| formula | symmetry | theory | distance to the convex hull [meV/atom] | cohesion energy [eV/atom] | D(E_F) [per eV per atom] | unrenormalised electronic heat capacity coefficient [mJ/(mol K²)] | density ρ [g/cm3] |
|---|---|---|---|---|---|---|---|
| Ga₃MgY₂ | No. 69 | r2SCAN meta-GGA | 83 | 3.67 | 0.43 | 6.06 | 5.37 |